According to r2SCAN+rVV10, C₆H₅AlO₆P₂ (space group P2₁/c, #14) has a unit cell volume (80 atoms) of 818.4 Å³ and a volume per atom of 10.23 Å³.
According to MACE-MPA-0 (machine-learned potential), LiAgB₂Se₄ (space group I4̄, #82) has a unit cell volume (Z = 2) of 301.4 Å³ and a volume per atom of 18.84 Å³.
According to PBEsol, C-type lutetium disilicate has a volume of the unit cell of 276.4 Å³, a number of atoms in the cell of 22 and a volume per atom of 12.56 Å³.
At the PBE+D3(BJ) level, Zr₂SeTe₃ (space group P3m1, #156) shows a conventional cell volume (6 atoms) of 168.7 Å³ and a volume per atom of 28.11 Å³.
At the r2SCAN level, sodium borofluoride (space group F4̄3m, #216) shows a conventional cell volume (24 atoms) of 341.0 Å³.
At the r2SCAN, at 300 K with vibrations level, calcite calcium carbonate (space group R3̄c, #167) shows a unit cell volume (hexagonal axes) of 371.7 Å³ and a number of formula units Z of 6.
At the r2SCAN+U level, Ba₂VMoO₆ (space group I4/mmm, #139) shows a cell volume (Z = 2) of 260.8 Å³.
At the PET-OMat-S (machine-learned potential) level, AlB2-type VB2 (space group P6/mmm) shows a conventional cell volume (Z = 1) of 23.59 Å³.
According to PET-OMat-S (machine-learned potential), RhNi₄ (space group R3̄m, #166) has a unit-cell volume (hexagonal axes) of 174.4 Å³ and a number of atoms in the cell of 15.
At the r2SCAN level, LiRe2Rh3 (space group P-6m2) shows a unit-cell volume (Z = 1) of 83.76 Å³.
According to PBEsol, Al3PAs2 (space group P3m1) has a unit cell volume (Z = 1) of 132.5 Å³ and a volume per atom of 22.08 Å³.
According to r2SCAN+D4, B2 ScRh has a cell volume V (Z = 1) of 32.74 Å³ and a volume per atom of 16.37 Å³.